Calculated properties

When B2 MnPd (Pm-3m) (-1.2% biaxial strain parallel to (001)) is calculated with DFT-HSE06 (remark: not the ground state), the net magnetization is 2.41 Bohr magnetons per atom.

We ran r2SCAN+U on CuO7SrV2 (Pnma) and found that its net magnetization is 0.09 Bohr magnetons per atom.

We ran r2SCAN+rVV10 on AgBr5KPu (C2/c) and found that its net magnetization is 0.62 Bohr magnetons per atom.

We ran DFT-PBEsol on V3Zn (Cmmm) and found that its net magnetization is 0.00 Bohr magnetons per atom.